GGA-PBEsol run on Co3Ni2RuSi4 (space group Pmm2, no. 25) finished: DOS near EF (about ±0.4 eV) = 0.613 states/eV per atom, energy relative to the ordered P2/m structure = -10.98 meV per atom
HSE run on CSc6Si2 (space group Fm-3m, no. 225), Hf on the Sc site (Hf_Sc), substitution level 1/24 finished: DOS near EF (about ±0.4 eV) = 0.713 states/eV per atom
GGA-PBEsol run on Nb2O9Pb3Zr (space group P-3m1, no. 164) finished: DOS near EF (about ±0.4 eV) = 0.341 states/eV per atom
r²SCAN run on Al3Pt2 (space group P-3m1, no. 164), Nb on the Al site (Nb_Al) (6-fold site), substitution level 1/18 finished: DOS near EF (about ±0.4 eV) = 0.240 states/eV per atom